DFT results

Ta<sub>5</sub>Sn<sub>2</sub>Si (#140) by DFT (r2SCAN) => energy above the hull (EAH) 50 meV/atom, atomisation energy per atom 6.59 eV per atom, density of states at the Fermi energy 0.43 per eV per atom, γ<sub>bare</sub> 8.08 mJ/(mol K²), calculated density 13.62 g/cc, formation energy with SOC -0.236 eV per atom
V<sub>2</sub>Fe<sub>3</sub>Al (#65) by DFT (r2SCAN) => energy above the hull (EAH) 86 meV/atom, atomisation energy per atom 4.62 eV per atom, density of states at the Fermi energy 0.63 per eV per atom, γ<sub>bare</sub> 8.94 mJ/(mol K²), calculated density 6.85 g/cc